DFT results

Q: What does HSE06+D3 give for orthorhombic CAuClSe (No. 63)?
A: The longest distance from Au to its first shell of neighbours is 1.883 Å.